At the r²SCAN level, Ge4 Ir4 Nb2 Ta1 V1 [I$\bar{4}$2m, #121] shows a magnetic moment per formula unit of 0.00 μB. At the LAK level, Heusler Co$_{2}$FeGa shows a magnetic moment per formula unit of 5.63 μB. At the r²SCAN level, Fe4Ti2O9 [Cc] shows a magnetic moment per formula unit of 0.00 μB. At the r²SCAN level, As1 Ca1 Ga2 H2 [P1, #1] shows a magnetic moment per formula unit of 0.00 μB. According to r²SCAN, Au4 Tm1 [I4/m, #87] (remark: 4f moments left out) has a magnetic moment per formula unit of 0.00 μB. At the HSE06 level, Li3 Na1 O8 S2 [C2, #5] shows a magnetic moment per formula unit of 0.00 μB. At the r²SCAN level, As3 Ge1 Ir1 [P2$_{1}$, #4] shows a magnetic moment per formula unit of 0.00 μB. According to HSE06, Fe2VO5 [C2/c] has a magnetic moment per formula unit of 0.00 μB. At the HSE06 level, B2 NdHg (remark: doubtful: the run may have ended in a false, metastable or unconverged electronic or spin state) shows a magnetic moment per formula unit of 4.05 μB. At the PBE+U level, Co1 Cs1 F6 Pt1 [Imma, #74] (remark: another spin order may be lower) shows a magnetic moment per formula unit of 2.75 μB. According to r2SCAN+rVV10, Ba3 Bi7 Pd2 [Cmmm, #65] has a magnetic moment per formula unit of 0.00 μB. At the r²SCAN level, Cl2 F2 K1 Sc1 [P4/mmm, #123] shows a magnetic moment per formula unit of 0.00 μB.